First-principles data

Calculations on LaBN₂ (space group P2₁) with r²SCAN+rVV10 yield a bulk modulus of 127 GPa. Calculations on RbPdVS₄ (space group I4/mcm) with r²SCAN+rVV10 shifted to the HSE06 gap yield a theoretical onset above band gap of 0.52 eV, an onset of direct absorption at 10 per μm of 2.81 eV, a direct absorption at 589 nm of 0.00 per μm and an efficiency of an ideal solar cell 0.5 μm thick by direct absorption of 8.4 %.